Simulation summary

According to r2SCAN meta-GGA, La3Zn4In7 (space group C2/m, #12) has a colour CIELAB (L*) of 82, a colour CIELAB (a*) of 1, a colour CIELAB (b*) of 1 and a colour CIELAB (C*) of 2. At the r2SCAN+SOC level, Ag2AuAsS4 (space group I-4, #82) (remark: The undoped crystal's own electrons and holes change the coefficient by 10 μV/K or more up to 10¹⁸ per cm³ at 300 K, up to 10¹⁹ at 600 K and up to 10²⁰ at 900 K, and the second set's often at heavier doping and lower temperature too. Those values, of which some even have their sign reversed, hang on the gap, and on giving electrons and holes the same relaxation time. r2SCAN usually makes a gap too narrow. HSE06 gives these bands a gap of 0.83 eV) shows a undoped Seebeck coefficient (300 K) of -247 μV/K, a undoped Seebeck coefficient (600 K) of -118 μV/K and a undoped Seebeck coefficient (900 K) of -86 μV/K. According to r2SCAN meta-GGA, Mg6AlSn (space group P4/mmm, #123) has a mean Bader basin volume (Mg) of 9.9 Å³, a mean Bader basin volume (Al) of 57.0 Å³ and a mean Bader basin volume (Sn) of 55.6 Å³. According to r2SCAN+rVV10, BaScMgBi2 (space group I-4m2) has an elastic constant (C11) of 70.0 GPa, an elastic constant (C12) of 25.2 GPa, an elastic constant (C13) of 23.1 GPa, an elastic constant (C33) of 59.7 GPa, an elastic constant (C44) of 13.6 GPa and an elastic constant (C66) of 29.6 GPa. According to r2SCAN meta-GGA, CrAl3 (space group I4/mmm) has a net moment of 0.00 μB/atom. At the HSE06+SOC level, electrons in B2AsP (space group I-42d) shows a Seebeck coefficient at 600 K (doping 1e+18 per cm³) of -595 μV/K, a Seebeck coefficient at 600 K (doping 1e+19 per cm³) of -399 μV/K, a Seebeck coefficient at 600 K (doping 1e+20 per cm³) of -214 μV/K and a Seebeck coefficient at 600 K (doping 1e+21 per cm³) of -77 μV/K. At the r2SCAN meta-GGA level, NdGeBO5 (space group P2_1/c, #14) shows an electron mass (at 7° from c) of 0.43 m_e, an electron mass (along b) of 0.55 m_e and an electron mass (at 7° from the normal to the bc plane) of 0.66 m_e. According to BLYP, Nb2Mo2CN3 (space group P3m1, #156) (ε_[0001] = -1.2%, uniaxial) has a density of states within about 0.2 eV of the Fermi level of 0.447 states/eV per atom. According to r2SCAN meta-GGA, LiLa(CO3)2 (space group C2/c, #15) has an electronic permittivity of 3.02, an ionic permittivity of 6.31, a refractive index of 1.74, a birefringence of 0.155, a reflectance below the gap of 0.073 and an electronic polarisability of 10.9 Å³ per formula unit. According to r2SCAN meta-GGA, Zr2PtPdGa2 (space group P-6m2, #187) has a density of states within about 0.2 eV of the Fermi level of 0.575 states/eV per atom. At the r2SCAN+rVV10 with HSE06 band edges level, monolayer BiOBr on Pt(111) (remark: this method failed a lab check: a barrier's change between two contacts, against spectra) shows a hole barrier of 2.95 eV. At the r2SCAN+rVV10 level, CeHICl (space group P-3m1) shows a site moments (Ce) of 0.94 μB. At the r2SCAN+SOC level, conduction-band electrons in MgCuAs (space group P4/nmm, #129) (remark: The undoped crystal's own electrons and holes change the coefficient by 10 μV/K or more up to 10¹⁹ per cm³ at 300 K, up to 10²⁰ at 600 K and up to 10²⁰ at 900 K, and the second set's often at heavier doping and lower temperature too. Those values, of which some even have their sign reversed, hang on the gap, and on giving electrons and holes the same relaxation time. r2SCAN usually makes a gap too narrow. HSE06 gives these bands a gap of 0.16 eV) shows a highest power factor over relaxation time (with a coefficient of at least 100 microvolt per K, 600 K) of 25 ×10¹⁰ W/(m K² s). According to r2SCAN+U+rVV10, Na4NiI6F (space group Cm, #8) has an energy above hull of 150 meV/atom, a density of 4.07 g/cm³ and a formation energy with spin-orbit coupling of -1.151 eV/atom. At the HSE06 hybrid DFT level, Cd2Sn2Sb3As (space group C2) shows a calculated least direct gap of 0.16 eV. At the HSE06 hybrid DFT level, CdAg2VS4 (space group I-4) shows a net moment of 0.12 μB/atom. According to r2SCAN meta-GGA, CaTa2F11 (space group Ibam, #72) has a calculated whole band gap of the insulating spin of 6.47 eV. According to rVV10, LiScCl4 (space group P2/m, #10) has a lowest optical phonon at the zone centre (negative if imaginary) of 94.40 cm⁻¹. At the r2SCAN meta-GGA level, Sr2PtZn3Ge4 (space group P-4m2, #115) shows an interband ε2 (0.5 eV) of 72, an interband ε2 (0.75 eV) of 51, an interband ε2 (1 eV) of 42, an interband ε2 (1.25 eV) of 20, an interband ε2 (1.5 eV) of 10 and an interband ε2 (2 eV) of 8.6. At the PET-OMAD-S (machine-learned potential) level, Mg3HgS4 (space group P-43m, #215) shows a shear modulus (Hill average) of 16.52 GPa, a Young's modulus (Hill average) of 45.18 GPa, an elastic constant C11 of 69.43 GPa, an elastic constant C12 of 50.70 GPa, an elastic constant C44 of 24.14 GPa and a Poisson's ratio (Hill average) of 0.368. At the r2SCAN meta-GGA level, La2CuAl7 (space group P4mm, #99) shows an electrons per atom (filled shells, La 5d) of 2.3, a band centre from the Fermi level (filled shells, La 5d) of -2.47 eV, an electrons per atom (filled shells, La 4f) of 0.2, a band centre from the Fermi level (filled shells, La 4f) of -1.65 eV, an electrons per atom (filled shells, Cu 3d) of 9.7 and a band centre from the Fermi level (filled shells, Cu 3d) of -3.82 eV. At the PET-OMat-S (machine-learned potential) level, NiCu4 (space group I4/mmm, #139) shows a shear modulus (Hill average) of 57.26 GPa, a Young's modulus (Hill average) of 153.0 GPa, an elastic constant C11 of 247.0 GPa, an elastic constant C12 of 78.78 GPa, an elastic constant C13 of 138.2 GPa and an elastic constant C33 of 191.1 GPa. According to r2SCAN meta-GGA, Ca4SiN4 (space group P-1, #2) has a hole mass (at 27° from [10−1]) of 1.1 m_e, a hole mass (at 9° from b) of 2.0 m_e and a hole mass (at 17° from [101]) of 6.5 m_e. At the r2SCAN+rVV10 level, BiRuO5 (space group P1, #1) shows an exfoliation energy of 16.5 meV/Å² and an exfoliation energy without the dispersion term of 3.98 meV/Å². According to rev-vdW-DF2, VSn2PtS8 (space group P2/m, #10) (ε_[100] = -2.4%, uniaxial) has a lattice constant a of 6.076 Å, a lattice constant b of 3.576 Å, a lattice constant c of 11.26 Å, a density of 5.024 g/cm³, a mean distance to the nearest neighbour of 2.476 Å and a shortest distance from Sn to its first shell of neighbours of 2.542 Å. At the r2SCAN meta-GGA level, the (102) surface of AgCu2AsS4 (space group I-42m) shows a surface energy of 0.38 J/m2. According to DFT (PBEsol), MgAg2SnTe4 (space group I-4, #82) (ε_[100] = +1.2%, uniaxial) has an energy relative to the unstrained cell of 0.325 meV/atom and a uniaxial stress, positive in tension of 0.268 GPa. At the r2SCAN meta-GGA level, BaBiO3 (space group R-3, #148) shows a field gradient Vzz (O) of 9.78 ×10²¹ V/m², a field gradient's asymmetry (O) of 0.23, a quadrupole coupling size (O) of 6.05 MHz and a highest NQR line (O) of 1.80 MHz. At the r2SCAN+rVV10 level, KNiPS4 (space group P42/mnm) shows a rms displacement along one axis at 298 K (K) of 0.194 Å, a rms displacement along one axis at 298 K (Ni) of 0.146 Å, a rms displacement along one axis at 298 K (P) of 0.154 Å and a rms displacement along one axis at 298 K (S) of 0.168 Å. According to r2SCAN with HSE06's shift, Si–Mg–O–N glass (38.1 at.% Si, 5.2 at.% Mg, 7.4 at.% O and 49.3 at.% N) (remark: a learned potential made the glass) has a calculated Tauc gap of 4.568 eV and a refractive index at 633 nm of 1.977. At the r2SCAN+rVV10 level, BaCaLa2Se4 (space group P2/m, #10) shows a permittivity at 633 nm (ε1) of 1.3 and a permittivity at 633 nm (ε2) of 2.1. According to r2SCAN+DMFT at 600 K with a fixed double counting, Mn6Co5Ga (space group Cmmm, #65) has a magnetic ions' share of the states at the poorer edge of the gap by DMFT, taken as 0 if there is no gap or a wide band sets it of 0.00 % and a mean lasting moment of the Mn atoms by DMFT of 3.21 μB.